First-principles data

Calculations on TaN (#109) with r2SCAN meta-GGA yield an electron Frohlich coupling of 0.071, an electron polaron binding of 4.8 meV, an electron polaron mass of 0.50 m_e, a hole Frohlich coupling of 0.041, a hole polaron binding of 2.8 meV and a hole polaron mass of 0.21 m_e.

With r2SCAN meta-GGA, we obtain for W2InCuO8 (#15) an electron Frohlich coupling of 1.67, an electron polaron binding of 100 meV, an electron polaron mass of 2.5 m_e, a hole Frohlich coupling of 2.12 and a hole polaron binding of 130 meV.

With r2SCAN meta-GGA, we obtain for Ag2InBS4 (I-4) an electron Frohlich coupling of 0.428, an electron polaron binding of 15 meV, an electron polaron mass of 0.22 m_e, a hole Frohlich coupling of 0.876, a hole polaron binding of 30 meV and a hole polaron mass of 0.96 m_e.

With r2SCAN+rVV10 and r2SCAN, we obtain for CdCl2 (R-3m) an electron Frohlich coupling of 1.91, an electron polaron binding of 56 meV, an electron polaron mass of 0.54 m_e, a hole Frohlich coupling of 4.64, a hole polaron binding of 141 meV and a mean longitudinal polar phonon of 28 meV.

Calculations on brownmillerite GaScSr2O5 with r2SCAN meta-GGA yield an electron Frohlich coupling of 2.16, an electron polaron binding of 142 meV, an electron polaron mass of 0.72 m_e, a hole Frohlich coupling of 3.52, a hole polaron binding of 238 meV and a mean longitudinal polar phonon of 64 meV.

With r2SCAN meta-GGA, we obtain for Ga2Ag2GeO6 (#12) an electron Frohlich coupling of 1.19, an electron polaron binding of 80 meV, an electron polaron mass of 0.50 m_e, a hole Frohlich coupling of 2.51, a hole polaron binding of 173 meV and a hole polaron mass of 3.2 m_e.

Calculations on Lu2CaO4 (#227) with r2SCAN meta-GGA yield an electron Frohlich coupling of 1.84, an electron polaron binding of 128 meV, an electron polaron mass of 0.59 m_e and a mean longitudinal polar phonon of 68 meV.

Calculations on SnThI6 (#163) with r2SCAN+rVV10 and r2SCAN yield an electron Frohlich coupling of 3.12, an electron polaron binding of 55 meV, an electron polaron mass of 1.6 m_e, a hole Frohlich coupling of 2.28, a hole polaron binding of 39 meV and a hole polaron mass of 0.65 m_e.

With r2SCAN+rVV10 and r2SCAN, we obtain for La2Ba2Se5 (#64) an electron Frohlich coupling of 2.33, an electron polaron binding of 54 meV, an electron polaron mass of 1.5 m_e and a mean longitudinal polar phonon of 23 meV.

Calculations on PdMgF6 (#148) with r2SCAN meta-GGA yield an electron Frohlich coupling of 6.17, a hole Frohlich coupling of 4.88, a hole polaron binding of 331 meV and a mean longitudinal polar phonon of 63 meV.

With r2SCAN meta-GGA, we obtain for BiLuO3 (#62) an electron Frohlich coupling of 2.17, an electron polaron binding of 127 meV, an electron polaron mass of 1.1 m_e, a hole Frohlich coupling of 3.24, a hole polaron binding of 192 meV and a hole polaron mass of 3.4 m_e.

Calculations on Al2SrTeO6 (#15) with r2SCAN meta-GGA yield an electron Frohlich coupling of 4.31, an electron polaron binding of 302 meV, an electron polaron mass of 7.0 m_e, a hole Frohlich coupling of 8.21 and a mean longitudinal polar phonon of 65 meV.

With r2SCAN meta-GGA, we obtain for CaB2O4-I an electron Frohlich coupling of 2.56, an electron polaron binding of 176 meV, an electron polaron mass of 0.89 m_e, a hole Frohlich coupling of 5.84 and a mean longitudinal polar phonon of 66 meV.

With r2SCAN meta-GGA, we obtain for Tl2TiGe3O9 (P63/m) an electron Frohlich coupling of 4.05, an electron polaron binding of 180 meV, an electron polaron mass of 2.7 m_e, a hole Frohlich coupling of 4.27, a hole polaron binding of 195 meV and a hole polaron mass of 3.9 m_e.

With r2SCAN meta-GGA, we obtain for WHoO4Cl (#12) an electron Frohlich coupling of 3.86, an electron polaron binding of 183 meV, an electron polaron mass of 3.3 m_e and a mean longitudinal polar phonon of 45 meV.

With r2SCAN+rVV10 and r2SCAN, we obtain for C12H6N2O4Pb (#31) an electron Frohlich coupling of 4.76, an electron polaron binding of 124 meV, an electron polaron mass of 5.7 m_e, a hole Frohlich coupling of 5.17, a hole polaron binding of 137 meV and a hole polaron mass of 8.1 m_e.